Calculated properties

1. vanadium oxide V₂O₃ in C2/c: r²SCAN+U and HSE06 highest polar longitudinal frequency 767 cm-1
2. magnesium zinc telluride MgZn₂Te₃ in Cc: r²SCAN and r²SCAN+rVV10 highest polar longitudinal frequency 276 cm-1
3. lithium platinum hydride Li₅Pt₂H₉ in I4/mcm: r²SCAN highest polar longitudinal frequency 2113 cm-1
4. barium tantalum vanadium oxide BaTaV₂O₈ in P1: r²SCAN+U and HSE06 highest polar longitudinal frequency 984 cm-1
5. silver mercury aluminum telluride AgHg₂AlTe₄ in I-42m: r²SCAN and r²SCAN+rVV10 highest polar longitudinal frequency 309 cm-1
6. AgIrS2 in P21/m: r²SCAN highest polar longitudinal frequency 388 cm-1
7. BaN in C2/m: r²SCAN+rVV10 and HSE06 highest polar longitudinal frequency 433 cm-1
8. SeS₂ in P1: r²SCAN and r²SCAN+rVV10 highest polar longitudinal frequency 461 cm-1
9. sodium yttrium selenide NaYSe₂ in R-3m: r²SCAN and r²SCAN+rVV10 highest polar longitudinal frequency 244 cm-1
10. barium iron indium oxide Ba₂FeInO₅ in Imma: r²SCAN+U and HSE06 highest polar longitudinal frequency 770 cm-1
11. AlSbO₄ in Cmmm: r²SCAN highest polar longitudinal frequency 842 cm-1
12. cobalt tin sulfide Co₄SnS₈ in F-43m: r²SCAN highest polar longitudinal frequency 387 cm-1
13. Ca2RhNbO6 in P21/c: r²SCAN highest polar longitudinal frequency 742 cm-1
14. calcium aluminum telluride CaAl₂Te₄ in P4/nbm: r²SCAN and r²SCAN+rVV10 highest polar longitudinal frequency 373 cm-1
15. Sr₆ScAl(BO₃)₆ in R-3: r²SCAN highest polar longitudinal frequency 1359 cm-1
16. LiB₂N₂H₁₁ in P2₁/c: r²SCAN and r²SCAN+rVV10 highest polar longitudinal frequency 3511 cm-1
17. cesium cadmium nickel fluoride Cs₄CdNi₃F₁₂ in R-3m: r²SCAN+U and HSE06 highest polar longitudinal frequency 464 cm-1
18. TiTa(PO₄)₃ in R3c: r²SCAN highest polar longitudinal frequency 1270 cm-1
19. magnesium zinc tin selenide MgZnSnSe₄ in I-4: r²SCAN and r²SCAN+rVV10 highest polar longitudinal frequency 316 cm-1
20. La₂SeS₂ in Immm: r²SCAN and r²SCAN+rVV10 highest polar longitudinal frequency 331 cm-1
21. lanthanum gallium selenide La₅GaSe₈ in I-4: r²SCAN and r²SCAN+rVV10 highest polar longitudinal frequency 208 cm-1
22. FeAl₃ intermetallic in P4₂/mnm: r²SCAN highest polar longitudinal frequency 472 cm-1
23. Sr₃B₂N₄ in Pm-3m: r²SCAN highest polar longitudinal frequency 1764 cm-1
24. α-SrTa₂O₆: r²SCAN highest polar longitudinal frequency 900 cm-1
25. GeV₂O₆ in P-1: r²SCAN+U and HSE06 highest polar longitudinal frequency 888 cm-1
26. cesium phosphide CsP₇ in Pbcm: r²SCAN and r²SCAN+rVV10 highest polar longitudinal frequency 487 cm-1
27. strontium tantalum oxide Sr₂Ta₂O₇ in C2/m: r²SCAN highest polar longitudinal frequency 918 cm-1
28. eitelite Na₂Mg(CO₃)₂: r²SCAN highest polar longitudinal frequency 1591 cm-1
29. AgP2O6 in Cmcm: r²SCAN and HSE06 highest polar longitudinal frequency 1312 cm-1
30. BaMn₂Si₂O₇ in C2/c: r²SCAN+U and HSE06 highest polar longitudinal frequency 1030 cm-1
31. NiScGaO4 in Imma: r²SCAN+U and HSE06 highest polar longitudinal frequency 733 cm-1
32. Y₃Ga₅O₁₂ garnet: r²SCAN highest polar longitudinal frequency 717 cm-1